Crystal	Symmetry	Functional	Result
Sr(ClO3)2	Fdd2	r²SCAN+rVV10	unit-cell volume (Z = 8) 1061 Å³
orthorhombic YMnO3	Pnma, No. 62	r²SCAN+U	unit-cell volume 227.6 Å³; number of atoms in the cell 20; volume per atom 11.38 Å³
orthorhombic Ba1 In1 Pt1 Sn2	Imm2, No. 44	optB88-vdW	volume of the unit cell 276.3 Å³; number of atoms in the cell 10
MoRh	P4/mmm	PET-OMAD-S (machine-learned potential)	conventional cell volume 28.47 Å³; number of formula units Z 1
orthorhombic Pb5 S1 Se2 Te2	Imm2, No. 44	LDA	conventional cell volume 571.2 Å³; number of atoms in the cell 20
monoclinic Nb2 O6 Pb1	C2/m, No. 12	vdW-DF-C09	cell volume 264.8 Å³; number of formula units Z 2
orthorhombic As3 Mg2 Sb1	Cmc2_1, No. 36	PBEsol	unit cell volume 658.4 Å³; number of atoms in the cell 24; volume per atom 27.43 Å³
cubic Al1 In1 Nb6	Pm-3, No. 200	r²SCAN	cell volume V (8 atoms) 144.3 Å³
monoclinic Cr1 Fe1 Te5	P2_1/c, No. 14	r²SCAN+rVV10	volume of the conventional unit cell 691.6 Å³; number of atoms in the cell 28
monoclinic Cu2 Se3 Sn1 Te1 Zn1	Cm, No. 8	r²SCAN	unit-cell volume (16 atoms) 390.9 Å³
orthorhombic Ag7 Ba4 Cu1	Fmm2, No. 42	PBEsol	unit cell volume (Z = 4) 1331 Å³
orthorhombic Cr6 Dy1 In2 Sn4	Cmmm, No. 65	PBE	conventional cell volume (Z = 2) 498.9 Å³
rock salt ThC	Fm-3m, No. 225	rVV10	unit-cell volume (8 atoms) 157.6 Å³
Li2TiS3	R-3	HSE06	volume of the conventional unit cell (hexagonal axes) 582.1 Å³; number of formula units Z 6
rhombohedral Ni1 Si1 Sr1 Zn1	R3m, No. 160	SevenNet-l3i5 (machine-learned potential)	volume of the unit cell (hexagonal axes) 241.4 Å³; number of formula units Z 3; volume per atom 20.12 Å³
tetragonal Fe2 Mo2 N1	P4/mmm, No. 123	PBEsol	conventional cell volume (Z = 1) 56.54 Å³
tetragonal Ni1 S4 Y5	I4/m, No. 87	vdW-DF3-opt2	conventional cell volume (Z = 2) 418.2 Å³
cubic Tl1 Yb1	Pm-3m, No. 221	r²SCAN	unit cell volume 54.86 Å³; number of atoms in the cell 2
orthorhombic Se1 Ti1	Pnma, No. 62	PBEsol	cell volume 134.6 Å³; number of formula units Z 4
orthorhombic Ca3 P2 Pd1	Pnma, No. 62	r²SCAN	volume of the unit cell 543.6 Å³; number of formula units Z 4
monoclinic Ag1 Cs1 F5 Zn1	C2/c, No. 15	r²SCAN	cell volume 531.2 Å³; number of formula units Z 4
Zr2Ta4Mo2Si3Ge	C2	r²SCAN	conventional cell volume 397.5 Å³; number of formula units Z 2
rhombohedral Al2 As5 B1 Ga1 In1	R3m, No. 160	PBEsol	volume of the conventional unit cell (hexagonal axes, 30 atoms) 658.7 Å³
monoclinic NH4NaNi3(P2O7)2·2H2O	C2/c, No. 15	r²SCAN+U	unit cell volume (Z = 4) 1320 Å³; volume per atom 10.00 Å³